First-principles data

| Crystal | Symmetry | Method | Colour CIELAB (L*) | Colour CIELAB (a*) | Colour CIELAB (b*) | Colour CIELAB (C*) |
|---|---|---|---|---|---|---|
| Pb3Yb5 | P63/mcm | r²SCAN | 74 | -1 | 0.00 | 1 |
| Cu3NiSr2 | Fmmm | r²SCAN | 76 | 1 | -3 | 3 |
| VWRhIr | I-4m2 | r²SCAN | 84 | -2 | 3 | 4 |
| As2GeSc6Te3 | C2/m | r²SCAN | 67 | 2 | 1 | 2 |
| WNiIr2 | Pmmm | r²SCAN | 83 | 0.00 | 1 | 1 |
| Al2Cu4FeZn | P4/mmm | r²SCAN | 75 | 3 | -5 | 6 |
| As2Sr | P21/m | r2SCAN+rVV10 | 66 | 3 | -1 | 3 |
| Al2Au4Cu3 | C2/m | r²SCAN | 84 | 2 | 10 | 11 |
| Nd2Pd3Ge5 | Ibam | r²SCAN | 78 | 1 | 3 | 3 |
| Al2CuMgPt4 | R-3m | r²SCAN | 76 | 4 | 4 | 5 |
| Mg5Pt6Zn | Immm | r²SCAN | 85 | -1 | 6 | 6 |
| TaPd2Cu | Pmmn | r²SCAN | 79 | 0.00 | 1 | 1 |